DFT results

We ran AM05 on AlMoCo2 (space group Cmmm) and found that its volume of the unit cell (Z = 2) is 96.72 Å³.
We ran PET-OMAD-S (machine-learned potential) on trigonal ordered Sn0.125Si0.875 (space group P3m1, No. 156) and found that its volume of the unit cell is 172.6 Å³ and its number of atoms in the cell is 8.
When In2AlBP4 (space group Amm2) is calculated with GFN1-xTB (tight binding), the volume of the unit cell is 341.7 Å³ and the number of formula units Z is 2.
When rhombohedral CaGa2P2 (space group R-3m, No. 166) is calculated with HSE06+D3, the volume of the unit cell (hexagonal axes, Z = 3) is 302.4 Å³.
We ran r2SCAN+rVV10 on trigonal HfZrSiI2 (space group P3m1, No. 156) and found that its volume of the unit cell is 134.7 Å³, its number of atoms in the cell is 5 and its volume per atom is 26.93 Å³.
When rhombohedral CsIrTe2 (space group R3m, No. 160) is calculated with r2SCAN+rVV10, the volume of the unit cell (hexagonal axes) is 364.7 Å³, the number of atoms in the cell is 12 and the volume per atom is 30.39 Å³.
We ran DFT (r2SCAN) on trigonal Ba3FeNb2O9 (space group P-3m1, No. 164) and found that its volume of the unit cell (Z = 3) is 617.0 Å³ and its volume per atom is 13.71 Å³.
When orthorhombic ZrCoRh2 (space group Cmcm, No. 63) is calculated with DFT (r2SCAN), the volume of the unit cell is 237.8 Å³ and the number of formula units Z is 4.
We ran PET-OMat-S+D3(BJ) (machine-learned potential) on monoclinic Al3PAsSb (space group Cm, No. 8) and found that its volume of the unit cell (24 atoms) is 572.7 Å³.
When fluorite-type niobium dihydride is calculated with DFT (r2SCAN), the volume of the unit cell (12 atoms) is 93.96 Å³.
When tetragonal Ti2Mo2CN (space group I-4m2, No. 119) is calculated with DFT (PBEsol), the volume of the unit cell (12 atoms) is 148.2 Å³.
When monoclinic CoNiB2 (space group P21/m, No. 11) is calculated with DFT (PBEsol), the volume of the unit cell is 61.66 Å³, the number of formula units Z is 2 and the volume per atom is 7.707 Å³.